Computed values

We ran r2SCAN on Al3CuPtCo (space group Pmm2) and found that its computed Eg is 0.00 eV.
When C13H4F5N (space group P-1) is calculated with HSE06, the computed Eg is 2.57 eV.
When MgZn2Nb (space group P4/mmm) (constrained to the NbZn2Al lattice) is calculated with PBEsol, the computed Eg is 0.00 eV.
When MgBa2As2 (space group Ibam) is calculated with PBEsol, the computed Eg is 0.52 eV.
We ran HSE06 on PdNi3Ca2As4 (space group P-4m2) and found that its computed Eg is 0.00 eV.
We ran HSE06 on PdFeAs (space group P4/nmm) (constrained to the FePdP lattice) and found that its computed Eg is 0.00 eV.
When mackinawite (FeS) (space group P4/nmm) is calculated with r2SCAN+rVV10, the computed Eg is 0.55 eV. In experiments on FeS (phase not stated), the band gap is 0.1 eV.
We ran HSE06 on C4H8Cl3NO (space group Cc) and found that its computed Eg is 5.25 eV.